Computed values

MnGaAlO4 (Cmcm), 300 K by r2SCAN+U → intragranular κ_lat along the a axis (grain size 100 nm) 7.1 W m-1 K-1, κ_L along b in a single 100 nm grain 6.0 W m-1 K-1, grain-interior phonon thermal conductivity parallel to c at 100 nm grain size 14 W m-1 K-1
YScO2(O2) (Cm), at 300 K by r2SCAN → intragranular κ_lat along the a axis (grain size 100 nm) 9.5 W m-1 K-1, κ_L along b in a single 100 nm grain 8.2 W m-1 K-1, grain-interior phonon thermal conductivity parallel to c at 100 nm grain size 6.8 W m-1 K-1